First-principles data

Calculations on Ti₂IBr₃ (Pmn2₁, no. 31) with HSE yield a sizes of the largest moments within atomic spheres (Ti) of 1.61 μB.

Calculations on Rb₃Ce(BO₃)₂ (P3̄m1, no. 164) with HSE yield a sizes of the largest moments within atomic spheres (Ce) of 0.94 μB.

With HSE, we obtain for Ac2MnInO6 (C2/m) a sizes of the largest moments within atomic spheres (Mn) of 3.34 μB.

With HSE, we obtain for Fr₂AlF₆ (Fm3̄m, no. 225) a sizes of the largest moments within atomic spheres (F) of 0.16 μB.